First-principles data

Formula; Symmetry; Theory; Result
KFeCl3; Pnma; MACE-MPA-0 (machine-learned potential); cell volume (20 atoms) 502.7 Å³
Zr2TiWN4 (zirconium titanium tungsten nitride); No. 12; GGA-PBEsol; "unit cell volume (16 atoms) 169.6 Å³; volume per atom 10.60 Å³"
NaAgXeO2; No. 14; r²SCAN; unit cell volume (Z = 16) 1877 Å³
Mg2Zn2CdO5 (magnesium zinc cadmium oxide); No. 8; LDA; "unit cell volume 247.0 Å³; number of atoms in the cell 20"
Ti2TaSn; Cmcm; r²SCAN; volume of the conventional unit cell (Z = 4) 286.4 Å³
MoSi2-type OsAl2; -; GGA-PBEsol; "volume of the unit cell 82.55 Å³; number of formula units Z 2; volume per atom 13.76 Å³"
ZnTe (zinc telluride); No. 216; optB88-vdW; "volume of the conventional unit cell (8 atoms) 239.8 Å³; volume per atom 29.97 Å³"
InGaN2 (indium gallium nitride); No. 123; GGA-PBE; "volume of the unit cell 46.15 Å³; number of formula units Z 1; volume per atom 11.54 Å³"
Pb2SnSe3; Fmmm; PET-OMAD-S (machine-learned potential); "unit cell volume 666.3 Å³; number of atoms in the cell 24"
RbBaHgSb; F-43m; GGA-PBEsol; unit cell volume (Z = 4) 572.5 Å³
RhCo3Si4; R3; GFN1-xTB (tight binding); "cell volume V (hexagonal axes) 292.8 Å³; number of atoms in the cell 24"
CaSc2O4 (calcium scandium oxide); No. 62; HSE; volume of the conventional unit cell (28 atoms) 328.4 Å³